Formula  Symmetry  Method  Computed band gap [eV]
rubidium peroxide  Cmce  r2SCAN  2.5